Computed values

DFT (r2SCAN) run on ScZr3O [Pm-3m] finished: states at the Fermi level = 1.02 per eV per atom